zinc-blende Si0.5Ge0.5
functional: vdW-DF3-opt2
cell volume V (8 atoms): 172.0 Å³
volume per atom: 21.50 Å³

Zr2As (I4/mmm)
functional: MS-B86bl
cell volume (Z = 4): 235.8 Å³

monoclinic NaLiTiN2 (C2/m, #12)
functional: r²SCAN
cell volume: 253.6 Å³
number of atoms in the cell: 20

Ag2HgSiTe4 (P-42m)
functional: r2SCAN+rVV10
unit cell volume: 746.6 Å³
number of atoms in the cell: 24
volume per atom: 31.11 Å³

tetragonal MgSnTe2 (P4/nmm, #129)
functional: SOGGA
cell volume V: 451.4 Å³
number of atoms in the cell: 16

tetragonal Zr4NiP (P4/mcc, #124)
functional: GGA-PBEsol
conventional cell volume (12 atoms): 215.2 Å³
volume per atom: 17.93 Å³

tetragonal MgCoTe2 (P-4m2, #115)
functional: MACE-MPA-0 (machine-learned potential)
remark: not the ground state
cell volume V: 119.0 Å³
number of formula units Z: 1

rhombohedral SnZnO2 (R-3m, #166)
functional: r²SCAN
unit-cell volume (hexagonal axes): 299.5 Å³
number of formula units Z: 6

tetragonal MgCdZnPbS4 (I-4, #82)
functional: r²SCAN
volume of the conventional unit cell: 401.2 Å³
number of atoms in the cell: 16

hexagonal ScRhGa (P-6m2, #187)
functional: HSEsol+SOC
cell volume V (3 atoms): 48.67 Å³

orthorhombic MnFe2In3 (Cmmm, #65)
functional: PET-OMat-S (machine-learned potential)
cell volume V (12 atoms): 204.9 Å³
volume per atom: 17.08 Å³

FeB (P-6m2)
functional: r²SCAN
volume of the unit cell (Z = 1): 16.04 Å³

tetragonal CsCdCl2Br (P4/mmm, #123)
functional: PET-OMat-S (machine-learned potential)
volume of the conventional unit cell: 160.3 Å³
number of formula units Z: 1

orthorhombic InMoO4 (Cmmm, #65)
functional: r2SCAN+U
unit cell volume (Z = 2): 144.6 Å³
volume per atom: 12.05 Å³

cubic RbPaF6 (Fm-3m, #225)
functional: r²SCAN
unit cell volume (32 atoms): 948.5 Å³
volume per atom: 29.64 Å³

CsTi12Mo6N21 (P-31m)
functional: r²SCAN
cell volume V (Z = 1): 454.0 Å³

trigonal Sn2PtSe6 (P-31m, #162)
functional: r2SCAN+rVV10+SOC
cell volume (9 atoms): 226.9 Å³

orthorhombic barium orthosilicate (Pnma, #62)
functional: r²SCAN
unit cell volume: 453.4 Å³
number of atoms in the cell: 28

monoclinic LaVI5O16 (P21/c, #14)
functional: GGA-PBE
conventional cell volume: 1491 Å³
number of formula units Z: 4
volume per atom: 16.21 Å³

tetragonal Co8NiSi4B2 (I-42m, #121)
functional: r²SCAN
cell volume V: 300.6 Å³
number of formula units Z: 2

triclinic La2MgMoO6 (P-1, #2)
functional: r2SCAN+U
cell volume (10 atoms): 126.8 Å³

tetragonal Cs2SnTe5 (I4/mcm, #140)
functional: r2SCAN+rVV10
unit cell volume (32 atoms): 1265 Å³

monoclinic Mg2Zn2HfSnO8 (C2/m, #12)
functional: GGA-PBEsol
volume of the unit cell (Z = 2): 323.4 Å³
volume per atom: 11.55 Å³

triclinic Cs18Ti4O17 (P-1, #2)
functional: r²SCAN
conventional cell volume: 2030 Å³
number of atoms in the cell: 78

orthorhombic Rb2EuI4 (Pbam, #55)
functional: r2SCAN+rVV10
cell volume V: 650.2 Å³
number of formula units Z: 2

rhombohedral Gd8O5N4H2 (R-3m, #166)
functional: r²SCAN
volume of the conventional unit cell (hexagonal axes): 824.2 Å³
number of atoms in the cell: 57

CsInTe2 (C2/c)
functional: r2SCANh
unit cell volume (Z = 16): 2829 Å³
volume per atom: 44.21 Å³

monoclinic SrPb5Te6 (C2/m, #12)
functional: vdW-DF-cx
unit cell volume (Z = 2): 835.1 Å³

monoclinic BaPdSn2 (C2/c, #15)
functional: r²SCAN
conventional cell volume: 449.6 Å³
number of atoms in the cell: 16

tetragonal Pb2BiNbO6 (P4/mmm, #123)
functional: GGA-PBEsol
unit cell volume: 149.9 Å³
number of formula units Z: 1

rhombohedral CaInSCl (R3m, #160)
functional: r2SCAN+rVV10
unit cell volume (hexagonal axes, 12 atoms): 332.2 Å³

rock-salt VO (Fm-3m)
functional: SCAN
volume of the conventional unit cell: 77.84 Å³
number of atoms in the cell: 8